DFT results

With r²SCAN, we obtain for TbIrGe (Pnma) a mean ε2 over 800–2500 nm (interband only, no Drude term) of 23.
With r²SCAN, we obtain for Sc6PtP2S3 (C2/m) a mean ε2 over 800–2500 nm (interband only, no Drude term) of 24.
With r²SCAN, we obtain for Ti5WRu6 (Immm) a mean ε2 over 800–2500 nm (interband only, no Drude term) of 32.
Calculations on MgGa2Al2 (I4/mmm) with r²SCAN yield a mean ε2 over 800–2500 nm (interband only, no Drude term) of 18.
Calculations on HfTiRh4Zn2 (P4/mmm) with r²SCAN yield a mean ε2 over 800–2500 nm (interband only, no Drude term) of 45.
Calculations on La$_{2}$Pt$_{6}$AlGe (C2/m) with r²SCAN yield a mean ε2 over 800–2500 nm (interband only, no Drude term) of 37.
With r²SCAN, we obtain for MgAg$_{2}$Au (P4/mmm) a mean ε2 over 800–2500 nm (interband only, no Drude term) of 19.
With r²SCAN, we obtain for ErFe2B2 (I4/mmm) a mean ε2 over 800–2500 nm (interband only, no Drude term) of 28.
Calculations on Ni2RhPdSi2 (P4mm) with r²SCAN yield a mean ε2 over 800–2500 nm (interband only, no Drude term) of 16.
Calculations on PdPtZn$_{2}$ (P4/mmm) with r²SCAN yield a mean ε2 over 800–2500 nm (interband only, no Drude term) of 14.
With r²SCAN, we obtain for TiNbCP (P-6m2) a mean ε2 over 800–2500 nm (interband only, no Drude term) of 41.
With r²SCAN, we obtain for Zr$_{2}$Pt$_{4}$AlSi$_{3}$ (P$\bar{4}$m2) a mean ε2 over 800–2500 nm (interband only, no Drude term) of 29.